| compound | functional | CV,m at 50 K [J/(mol K)] | CV,m at 100 K [J/(mol K)] | CV,m at 200 K [J/(mol K)] | CV,m at 298 K [J/(mol K)] | CV,m at 600 K [J/(mol K)] | CV,m at 1000 K [J/(mol K)] |
|---|---|---|---|---|---|---|---|
| G-phase Ta6Ni16Si7 | r2SCAN | 116 | 342 | 566 | 641 | 702 | 716 |
| chlorspodiosite (Ca2(PO4)Cl) | r2SCAN | 23.2 | 70.4 | 120.8 | 146.4 | 179.2 | 191.2 |